Simulation summary

With rVV10, we obtain for cubic indium mononitride a conventional cell volume of 130.9 Å³, a number of atoms in the cell of 8 and a volume per atom of 16.36 Å³. With r²SCAN+rVV10, we obtain for Au2O3Se3S in P1 a cell volume V (63 atoms) of 1224 Å³ and a volume per atom of 19.43 Å³. Calculations on Zn₈S₄Se₃Te in Pm with PET-OMAD-S (machine-learned potential) yield a unit cell volume of 342.3 Å³ and a number of formula units Z of 1. Calculations on ZnAsP in Cm with DFT (PBEsol) yield a cell volume of 102.9 Å³, a number of formula units Z of 2 and a volume per atom of 17.15 Å³. Calculations on Au₂LuLaO₆ in R32 with BEEF-vdW yield a unit cell volume (hexagonal axes, Z = 3) of 419.3 Å³ and a volume per atom of 13.98 Å³. With DFT (r2SCAN), we obtain for V₅S₆ in C2/m a volume of the conventional unit cell of 362.6 Å³, a number of atoms in the cell of 22 and a volume per atom of 16.48 Å³. Calculations on C4N4O4Si in P21/c with rVV10 yield a unit cell volume (Z = 4) of 724.2 Å³. Calculations on PdNiIn2 in Fm-3m with DFT-LDA yield a volume of the conventional unit cell of 248.8 Å³ and a number of atoms in the cell of 16. With rev-vdW-DF2, we obtain for ordered PbSe₀.₂₅S₀.₇₅ in P4/mmm a volume of the unit cell (8 atoms) of 217.9 Å³. Calculations on Tl2BiP2S7 in C2/c with r²SCAN+D4 yield a cell volume (Z = 8) of 2487 Å³. With MACE-MPA-0 (machine-learned potential), we obtain for YCaSrO₃ in C2/m a volume of the unit cell (24 atoms) of 376.5 Å³ and a volume per atom of 15.69 Å³. With hybrid DFT (HSE06), we obtain for cesium metazirconate in Cmcm a unit cell volume of 524.4 Å³ and a number of atoms in the cell of 24.